We ran PBE on Ga3Co2Eu in Cmcm, No. 63 and found that its total magnetic moment is 0.00 μB per formula unit. When titanium nitride fluoride in Pmmn, No. 59 is calculated with r²SCAN+rVV10, the net moment per formula unit is 0.00 μB. We ran PBE on NiFe in P-6m2, No. 187 and found that its magnetic moment is 3.19 μB per formula unit. We ran r2SCAN on MnCd3MgO6 in R-3c, No. 167 and found that its magnetic moment is 0.00 μB per formula unit. When Co3Mn3Ge2Si in P-62m, No. 189 is calculated with r2SCAN, the net moment per formula unit is 13.98 μB. We ran PBEsol on Pt2Ni3Rh3Ag in Cm, No. 8 (remark: another spin order may be lower) and found that its total magnetic moment is 3.50 μB/formula unit. When Hg6Sm7Si2 in Cmmm, No. 65 is calculated with r2SCAN (remark: 4f moments left out; the magnetic order is undecided), the net magnetic moment per formula unit is 1.14 μB. We ran AM05 on AlMn2Si in P4/mmm, No. 123 (remark: another spin order may be lower) and found that its magnetic moment per formula unit is 2.52 μB. We ran B3LYP on rhodochrosite (manganese(II) carbonate) (remark: in its own antiferromagnetic order) and found that its total spin moment is 0.00 μB per formula unit. We ran PBEsol on indium(II) oxide in I4/mmm, No. 139 and found that its magnetic moment per formula unit is 0.00 μB. We ran r2SCAN on Be4Ni3Co2Si2 in Immm, No. 71 and found that its net moment is 0.00 μB/formula unit. We ran vdW-DF-cx on La2TeI2 in P-3m1 and found that its total spin moment is 0.00 μB/formula unit. When SrBr2 in P4/n is calculated with r2SCAN, the net moment is 0.00 μB per formula unit. When K3GdBr6 in C2 is calculated with r²SCAN+rVV10, the total spin moment per formula unit is 7.0 μB. We ran r²SCAN+rVV10 on RbKO in R-3m and found that its total spin moment is 0.00 μB/formula unit. We ran r2SCAN on In2Ni9Ce in P4/mbm, No. 127 and found that its magnetic moment is 0.00 μB/formula unit. We ran HSE06 on AlNi5 in Cmmm, No. 65 and found that its total magnetic moment is 3.30 μB per formula unit. We ran r2SCAN on In2HgSe2 in P-6m2, No. 187 and found that its magnetic moment is 0.00 μB per formula unit. When scheelite-type gadolinium lithium fluoride is calculated with rev-vdW-DF2, the total spin moment is 7.00 μB per formula unit. We ran PBEsol on Co2VNbSi2 in Pmn2_1, No. 31 and found that its net moment per formula unit is 0.00 μB. When Co6TaHfSc4 in I4/mmm, No. 139 is calculated with r2SCAN (remark: another spin order may be lower), the magnetic moment is 3.41 μB per formula unit. We ran PBEsol+SOC on neptunium phosphide in Fm-3m, No. 225 and found that its magnetic moment is 2.93 μB per formula unit. We ran r²SCANh on LiNbTcBi in F-43m and found that its total spin moment is 0.00 μB per formula unit. We ran LDA on Heusler-type trimanganese silicide and found that its magnetic moment is 1.38 μB/formula unit.